Calculated properties

At the r2SCAN level, the Pu-Au-Zn compound PuAu2Zn3 (P6/mmm) shows a DOS at E_F with SOC of 0.77 per eV per atom.

According to r2SCAN, the Sc-Au-Sn compound Sc3Au2Sn (Cmmm) has a DOS at E_F with SOC of 0.62 per eV per atom.

At the r2SCAN level, Ti5Ta2Rh (Fmm2) shows a DOS at E_F with SOC of 1.26 per eV per atom and a cohesive energy per atom with spin-orbit coupling (SOC) of 5.58 eV/atom.

According to r2SCAN, Hf3PdN (hafnium palladium nitride) (Cmcm) has a DOS at E_F with SOC of 0.44 per eV per atom.

According to r2SCAN, the Nb-V-W-Mo compound NbVWMo2 (P2_1/m) has a DOS at E_F with SOC of 0.53 per eV per atom.

According to r2SCAN+U, Ra2YCr3O8 (radium yttrium chromium oxide) (P4/mmm) has a DOS at E_F with SOC of 0.11 per eV per atom.

At the r2SCAN level, Sc6HfS8 (scandium hafnium sulfide) (Fm-3m) shows a DOS at E_F with SOC of 0.48 per eV per atom and a cohesive energy per atom with spin-orbit coupling (SOC) of 5.66 eV/atom.

At the r2SCAN level, Sr2Zn4SnGe3 (strontium zinc tin germanide) (P-4m2) shows a DOS at E_F with SOC of 0.16 per eV per atom.

At the r2SCAN level, the Pd-Ag-Au compound Pd4AgAu5 (P4/mmm) shows a DOS at E_F with SOC of 0.34 per eV per atom.

At the r2SCAN+rVV10 level, Ba2YMgTe5 (barium yttrium magnesium telluride) (Cmc2_1) shows a DOS at E_F with SOC of 0.45 per eV per atom.

According to r2SCAN, the Mg-Pd-Au compound Mg2Pd2Au (C2/m) has a DOS at E_F with SOC of 0.32 per eV per atom.

According to r2SCAN, SrCrIrP2 (strontium chromium iridium phosphide) (I-4m2) has a DOS at E_F with SOC of 0.35 per eV per atom.